Simulation summary

ordered Mg0.75Cd0.125Zn0.125O (P4/mmm), indium on the cadmium site (In_Cd), Δμ at the growth limit of lowest defect ΔHf | r2SCAN with HSE06 band edges (remark: further charges may be stable) | formation energy with Fermi level in mid gap -0.27 eV
BNa3P2 (P21/c), nickel on the sodium site (Ni_Na), Wyckoff position 4e (0.26, 0.71, 0.18), at the chemical potential limit most favorable to the defect | r2SCAN with HSE06 band edges | formation energy with Fermi level in mid gap 1.98 eV
Y3GaS6 (Cmc21), Ga on Y's site, site 8b at 0.18 0.4 0.09, in the growth that favours it most | r2SCAN with HSE06 band edges | formation energy with Fermi level in mid gap 1.16 eV
CdBeTe2 (I-42d), Te on Cd's site, in the growth that favours it most | r2SCAN+rVV10 with HSE06 band edges | formation energy with Fermi level in mid gap 1.56 eV
ordered In0.875Al0.125P (F-43m), phosphorus-on-aluminum antisite defect (P_Al), Δμ at the growth limit of lowest defect ΔHf | r2SCAN+rVV10 with HSE06 band edges | formation energy with Fermi level in mid gap 1.79 eV
zinc-blende boron phosphide, nitrogen on the phosphorus site (N_P), Δμ at the growth limit of lowest defect ΔHf | r2SCAN with HSE06 band edges | formation energy with Fermi level in mid gap 3.09 eV
α-strontium phosphate, sulfur on the oxygen site (S_O), 6c position, (x, y, z) = (0, 0, 0.33), growth chemical potentials minimizing the defect's E_form | r2SCAN with HSE06 band edges | formation energy with Fermi level in mid gap 1.30 eV
Ge2MgO7Sr2 (P-421m), vacant oxygen site (Va_O), 2c position, (x, y, z) = (0, 0.5, 0.82), growth chemical potentials minimizing the defect's E_form | r2SCAN with HSE06 band edges (remark: further charges may be stable) | formation energy with Fermi level in mid gap 0.61 eV
MoO6Sr2Zn (I4/m), vacant oxygen site (Va_O), Wyck. 8h, x/a = 0.22, y/b = 0.3, z/c = 0, allowed chemical potentials that minimize the defect's E_f | r2SCAN with HSE06 band edges (remark: further charges may be stable) | formation energy with Fermi level in mid gap -1.48 eV
Ba2BiInS5 (Cmc21), S vacancy, site 4a at 0 0.5 0.91, in the growth that favours it most | r2SCAN+rVV10 with HSE06 band edges (remark: further charges may be stable) | formation energy with Fermi level in mid gap 1.37 eV
luzonite-type In$_{0.75}$Ga$_{0.25}$As (P$\bar{4}$3m), Nd incorporated on the In sublattice, in the growth that favours it most | r2SCAN+rVV10 with HSE06 band edges | formation energy with Fermi level in mid gap 2.13 eV
NaSmSe2 (R-3m), interstitial H, in the growth that favours it most | r2SCAN+rVV10 with HSE06 band edges | formation energy with Fermi level in mid gap 1.85 eV
zinc-blende gallium phosphide (F-43m), hydrogen interstitial defect (H_i), Δμ at the growth limit of lowest defect ΔHf | r2SCAN with HSE06 band edges | formation energy with Fermi level in mid gap 2.30 eV
Sb8Se3S9 (P-1), Se on S's site, site 2i at 0.06 0.06 0.38, in the growth that favours it most | r2SCAN+rVV10 with HSE06 band edges | formation energy with Fermi level in mid gap 0.01 eV
rhombohedral bismuth triiodide, nickel on the bismuth site (Ni_Bi), μi fixed by the host's decomposition phases | r2SCAN+rVV10 with HSE06 band edges | formation energy with Fermi level in mid gap 1.12 eV
P2O5 (Fdd2), interstitial Cu, in the growth that favours it most | r2SCAN with HSE06 band edges | formation energy with Fermi level in mid gap 1.45 eV
yttrium carbodiimide (C2/m), zirconium on the yttrium site (Zr_Y), μi fixed by the host's decomposition phases | r2SCAN with HSE06 band edges (remark: further charges may be stable) | formation energy with Fermi level in mid gap 1.46 eV
stannite copper zinc silicon sulfide, zinc-on-copper antisite defect (Zn_Cu), Δμ at the growth limit of lowest defect ΔHf | r2SCAN with HSE06 band edges (remark: further charges may be stable) | formation energy with Fermi level in mid gap 0.83 eV
Bi5RbTe8 (C2/m), vacant tellurium site (Va_Te), most favourable growth environment for this defect, position 4i, (x, y, z) = (0.07, 0, 0.67) | r2SCAN+rVV10 with HSE06 band edges (remark: further charges may be stable) | formation energy with Fermi level in mid gap 0.97 eV
AsBaF7 (P-1), fluorine self-interstitial (F_i), Δμ at the growth limit of lowest defect ΔHf | r2SCAN with HSE06 band edges | formation energy with Fermi level in mid gap 1.14 eV
Hf3N2O3 (Cm), hafnium self-interstitial (Hf_i), Δμ at the growth limit of lowest defect ΔHf | r2SCAN with HSE06 band edges | formation energy with Fermi level in mid gap 1.20 eV
Cd2OSe (I-42d), lithium on the cadmium site (Li_Cd), Δμ at the growth limit of lowest defect ΔHf | r2SCAN with HSE06 band edges | formation energy with Fermi level in mid gap 0.85 eV
zinc tetraphosphide (P41212), carbon on the phosphorus site (C_P), 8b site (0.07, 0.68, 0.8), under growth conditions most favorable to the defect | r2SCAN with HSE06 band edges (remark: further charges may be stable) | formation energy with Fermi level in mid gap 1.65 eV
ordered BeTe0.75Se0.25 (P-4m2), selenium-on-tellurium antisite defect (Se_Te), Wyckoff position 2f (0.5, 0.5, 0.26), growth conditions most favorable for the defect | r2SCAN with HSE06 band edges | formation energy with Fermi level in mid gap 0.11 eV